Compound	Space group	Theory	Calculated absorption onset relative to the band gap [eV]	Direct optical absorption onset E_onset at 10 μm⁻¹ [eV]	Direct contribution to the absorption coefficient at 589 nm [per μm]	Ideal PCE at 0.5 μm absorber thickness (direct transitions only) [%]
TlMg4Mn6O15	R32	r²SCAN+U shifted to the HSE06 gap	0.01	2.35	0.00	16.7
Na2ZrTeSe2	C2/m	r²SCAN+rVV10 shifted to the HSE06 gap	0.43	2.26	1.8	16.1
C15H9BrClN2O3Re	P-1	r²SCAN+rVV10 shifted to the HSE06 gap	0.05	2.79	0.00	9.2